Simulation summary

1. Nb3HfN4 (#187): PET-MAD-S 1.6 (machine-learned potential) lowest optical-branch frequency at the BZ center (negative for an imaginary mode) 106.3 cm^-1